DFT results

Task: estimate the r2SCAN result for MgZr (Pmmn).
Answer: E_above_hull 35 meV/atom, cohesive energy per atom 3.69 eV/atom, N(E<sub>F</sub>) 0.69 per eV per atom, Sommerfeld parameter γ from the bare DOS at E<sub>F</sub> 3.26 mJ/(mol K²) and ρ 4.17 g/cm3

Task: estimate the PBEsol+DMFT result for Co<sub>2</sub>PdPt<sub>5</sub> (I4/mmm, No. 139) (+2.4% uniaxial strain along [001], other dimensions held).
Answer: Sommerfeld coefficient γ 210.00 mJ/(mol K²)

Q: What does r2SCAN give for CuMnNp2O8 (Cmmm)?
A: The E_above_hull is 76 meV/atom, the cohesive energy per atom is 5.70 eV/atom, the N(E<sub>F</sub>) is 0.17 per eV per atom, the Sommerfeld parameter γ from the bare DOS at E<sub>F</sub> is 4.8 mJ/(mol K²), the ρ is 8.22 g/cm3 and the ΔH<sub>f</sub> (incl. SOC) is -2.522 eV/atom.

Q: What does r2SCAN give for Cu<sub>3</sub>AmTe<sub>3</sub> (R-3, No. 148)?
A: The E_above_hull is 29 meV/atom, the cohesive energy per atom is 3.51 eV/atom, the N(E<sub>F</sub>) is 0.49 per eV per atom, the Sommerfeld parameter γ from the bare DOS at E<sub>F</sub> is 8.12 mJ/(mol K²), the ρ is 7.83 g/cm3 and the ΔH<sub>f</sub> (incl. SOC) is -0.533 eV/atom.

Q: What does r2SCAN give for Sr<sub>3</sub>Au<sub>2</sub>Zn<sub>2</sub>P<sub>4</sub> (P-3m1, No. 164)?
A: The E_above_hull is 21 meV/atom, the cohesive energy per atom is 3.54 eV/atom, the N(E<sub>F</sub>) is 0.05 per eV per atom, the Sommerfeld parameter γ from the bare DOS at E<sub>F</sub> is 1.3 mJ/(mol K²), the ρ is 6.21 g/cm3 and the ΔH<sub>f</sub> (incl. SOC) is -0.941 eV/atom.

Q: What does r2SCAN give for Hf<sub>3</sub>ZnGa<sub>3</sub> (C2/m, No. 12)?
A: The E_above_hull is 16 meV/atom, the cohesive energy per atom is 4.68 eV/atom, the N(E<sub>F</sub>) is 0.40 per eV per atom, the Sommerfeld parameter γ from the bare DOS at E<sub>F</sub> is 6.58 mJ/(mol K²), the ρ is 10.87 g/cm3 and the ΔH<sub>f</sub> (incl. SOC) is -0.525 eV/atom.

Q: What does r2SCAN give for CrCo6Al5 (Cmmm)?
A: The E_above_hull is 47 meV/atom, the cohesive energy per atom is 4.55 eV/atom, the N(E<sub>F</sub>) is 0.47 per eV per atom, the Sommerfeld parameter γ from the bare DOS at E<sub>F</sub> is 13.2 mJ/(mol K²) and the ρ is 6.55 g/cm3.

Q: What does r2SCAN give for Ti<sub>2</sub>AuZn<sub>2</sub> (P4/mbm, No. 127)?
A: The E_above_hull is 103 meV/atom, the cohesive energy per atom is 3.41 eV/atom, the N(E<sub>F</sub>) is 0.61 per eV per atom, the Sommerfeld parameter γ from the bare DOS at E<sub>F</sub> is 7.20 mJ/(mol K²), the ρ is 8.93 g/cm3 and the ΔH<sub>f</sub> (incl. SOC) is -0.278 eV/atom.